r2SCAN gives the point defect C(i) in IrSi64 (R-3m, no. 166) (remark: with the framework broken) a binding energy of one added C atom of -1.83 eV.